Computed values

OFR2 run on USi₃ (Pm-3m) finished: conventional cell volume (Z = 1) = 63.71 Å³
PBEsol run on NbRh (P4/mmm) finished: cell volume (2 atoms) = 30.61 Å³
SevenNet-0 (machine-learned potential) run on Sr₃Zr₂O₇ (I4/mmm) finished: unit cell volume (Z = 2) = 370.9 Å³, volume per atom = 15.46 Å³
PBEsol run on Zn₂Hg₃SeTe₄ (C2) finished: unit cell volume = 610.5 Å³, number of formula units Z = 2
r²SCAN+D3(BJ) run on BeBr2 (Ibam) finished: unit cell volume (12 atoms) = 316.8 Å³
r²SCAN+rVV10 run on AgScI₄ (P2/m) finished: unit cell volume = 209.6 Å³, number of formula units Z = 1, volume per atom = 34.93 Å³
PBE run on Li₈Pb₅ (I4/mmm) finished: unit-cell volume (26 atoms) = 548.1 Å³
r2SCAN run on CaSn₃O(PO₄)₃ (P2₁/m) finished: unit cell volume (Z = 2) = 561.2 Å³
r²SCAN+rVV10 run on KPaF₆ (P-31c) finished: unit cell volume = 300.2 Å³, number of atoms in the cell = 16
PBEsol run on Hf₂Re₃Fe (R-3m) finished: cell volume V (hexagonal axes) = 289.2 Å³, number of atoms in the cell = 18
HSE06 run on RbAu (P6₃/mmc) finished: unit cell volume = 225.9 Å³, number of atoms in the cell = 4
PET-OMat-S (machine-learned potential) run on AlIn₇Ga₄As₁₂ (P1) finished: unit cell volume = 650.6 Å³, number of atoms in the cell = 24
r2SCAN run on ZnAl2B2ON4 (P21) finished: volume of the unit cell (80 atoms) = 781.6 Å³
LDA run on NiCu (C2/m) finished: unit cell volume (Z = 4) = 83.54 Å³
PBEsol run on Sn₂SeTe (R-3m) finished: unit cell volume (hexagonal axes, 12 atoms) = 343.2 Å³
r²SCAN+rVV10 run on Ba2La2N3Br (R-3m) finished: cell volume (hexagonal axes) = 547.9 Å³, number of formula units Z = 3, volume per atom = 22.83 Å³
PET-OMat-S (machine-learned potential) run on HfV₃Pb₂C₂ (P3m1) finished: unit cell volume = 123.1 Å³, number of atoms in the cell = 8
rev-vdW-DF2 run on CsK₃Cl₄ (Cmmm) finished: unit cell volume = 543.0 Å³, number of formula units Z = 2
r²SCAN+U run on Cr₂RhO₄ (Fd-3m) finished: unit cell volume = 620.5 Å³, number of formula units Z = 8
r²SCAN+rVV10 run on (H₂S)₂(As₄S₄) (P-1) finished: volume of the unit cell = 588.8 Å³, number of formula units Z = 2
PET-OMat-S (machine-learned potential) run on CdZnSSe (P3m1) finished: unit-cell volume = 99.51 Å³, number of formula units Z = 1
r²SCAN+U run on SmFe3(BO3)4 (R32) finished: unit cell volume (hexagonal axes) = 606.6 Å³, number of formula units Z = 3
SevenNet-l3i5 (machine-learned potential) run on AuAgIn (P6₃/mmc) finished: unit-cell volume (Z = 2) = 117.9 Å³
PW91 run on hexagonal CdSe finished: volume of the unit cell = 117.1 Å³, number of atoms in the cell = 4
r2SCAN run on Ca2Ir7Pt2B6 (C222) finished: cell volume V = 474.3 Å³, number of atoms in the cell = 34
rVV10 run on InSbTe₂ (P2₁/m) finished: unit cell volume = 267.1 Å³, number of atoms in the cell = 8
PET-OMAD-S (machine-learned potential) run on Ga2S3 (R-3c) finished: volume of the conventional unit cell (hexagonal axes, Z = 6) = 539.8 Å³
revTPSS run on Pd4Ge (P-1) finished: conventional cell volume = 145.3 Å³, number of formula units Z = 2
PBEsol run on SnGe₃ (P-6m2) finished: conventional cell volume = 205.0 Å³, number of atoms in the cell = 8
r2SCAN run on LaCuZnSi₂ (I-4m2) finished: unit cell volume (Z = 2) = 177.0 Å³
r2SCAN run on PtSnSe (Pca2₁) finished: unit cell volume (12 atoms) = 252.1 Å³
PET-MAD-S 1.6 (machine-learned potential) run on Ca₃Ag₂Zn (P4/mmm) finished: volume of the conventional unit cell = 148.7 Å³, number of formula units Z = 1